Simulation summary

[r2SCAN meta-GGA] RbDyO2 in R-3m, temp. 300 K: lattice thermal conductivity within one 100 nm grain (a) = 7.5 W/(m K), lattice thermal conductivity within one 100 nm grain (b) = 7.5 W/(m K), lattice thermal conductivity within one 100 nm grain (c) = 3.1 W/(m K)